Ca4LiB3N6 in Im-3m; HSE06; calculated band gap: 3.35 eV
RhBi2 in P21/c; r2SCAN+rVV10; density: 11.81 g/cm³; energy above competing phases: -49 meV/atom; cohesive energy: 3.87 eV/atom; states at Fermi level: 0.16 per eV per atom [observed: density = 11.79 g/cm³ (arsenopyrite, 298 K)]
Pm-3m TiIr3(110) on Pm-3m YbIn(110); r2SCAN+rVV10; work of separation: 4.03 J/m²; shortest distance across: 2.71 Å; contact potential: 1.11 eV
Mg2GaGe in P21/m; r²SCAN; electrons per atom (filled shells, Ge 4p): 3.7; band centre from the Fermi level (filled shells, Ge 4p): -3.33 eV
CuHg2InS4 in Pmn21, electrons; r2SCAN + spin-orbit coupling (remark: The undoped crystal's own electrons and holes change the coefficient by 10 μV/K or more up to 10¹⁸ per cm³ at 300 K, up to 10¹⁹ at 600 K and up to 10¹⁹ at 900 K, and the second set's often at heavier doping and lower temperature too. Those values hang on the gap, and on giving electrons and holes the same relaxation time. r2SCAN usually makes a gap too narrow. HSE06 gives these bands a gap of 0.73 eV); Seebeck coefficient at 900 K (doping 1e+18 per cm³): -82 μV/K; Seebeck coefficient at 900 K (doping 1e+19 per cm³): -90 μV/K
VZr3Se8 in R-3m; rVV10; density of states within about 0.4 eV of the Fermi level: 0.402 states/eV per atom; spin polarisation near the Fermi level: 65.34 %; shear modulus (Hill average): 12.64 GPa; Young's modulus (Hill average): 33.74 GPa; elastic constant C11: 93.94 GPa; elastic constant C12: 24.83 GPa
lithium metagermanate in Cmc21; r²SCAN; elastic constant (C11): 135 GPa; elastic constant (C12): 47.0 GPa; elastic constant (C13): 49.1 GPa; elastic constant (C22): 124 GPa; elastic constant (C23): 46.1 GPa; elastic constant (C33): 140 GPa
C18H26CuN4O8S2 in P-1; r2SCAN+rVV10; magnetic moment: 0.02 μB/atom